| Compound | Space group | Method | Formation energy from the elements [eV/atom] | measured |
|---|---|---|---|---|
| AlPO4 | P21 | DFT-r2SCAN | -2.85 | AlPO4 (phase not stated): formation enthalpy = -1733.8 kJ/mol (single crystal, 298 K) |
| BaPuF5 | P4/mmm | r2SCAN+U | -4.21 | - |